DFT results

Calculations on the Mo-Ag compound MoAg in P21/m with DFT-PBEsol yield a unit-cell volume of 63.96 Å³ and a number of atoms in the cell of 4.